We ran spin-polarised G₀W₀@r2SCAN on AgCoF$_{3}$ [No. 167] (start: r²SCAN) and found that its r²SCAN-based G₀W₀ offset of the lowest unoccupied d level above the conduction band edge is 2.31 eV.